First-principles data

1. NaSr2CrF8 (space group #14): r²SCAN+U (remark: the magnetic order is undecided) magnetic moment 3.0 μB/formula unit
2. AuSnF8 (space group C2/m): PBE magnetic moment 0.00 μB/formula unit